| formula | space group | method | formation energy [eV per atom] |
|---|---|---|---|
| LaPdGa2Si | Imm2 | r²SCAN | -0.78 |